DFT results

* cubic SrO(100)/cubic HfO2(111): r2SCAN+rVV10 with HSE06 band edges barrier height for holes going from SrO to HfO2 2.72 eV, barrier height for electrons going from HfO2 to SrO 2.06 eV
* K2NiF4-type Ba2ZrS4(001)/tetragonal SnO2(100): r2SCAN+rVV10 with HSE06 band edges barrier height for holes going from Ba2ZrS4 to SnO2 1.80 eV, barrier height for electrons going from SnO2 to Ba2ZrS4 0.304 eV
* I-4 Cu2ZnSnSe4(100) on C2/m Al2O3(100): r2SCAN+rVV10 with HSE06 band edges barrier height for holes going from Cu2ZnSnSe4 to Al2O3 1.74 eV, barrier height for electrons going from Al2O3 to Cu2ZnSnSe4 -4.13 eV
* β-BaCu4S3(011)/tetragonal AlGaAs2(100) [zincblende (110)]: r2SCAN+rVV10 with HSE06 band edges barrier height for holes going from BaCu4S3 to AlGaAs2 0.210 eV, barrier height for electrons going from AlGaAs2 to BaCu4S3 -0.674 eV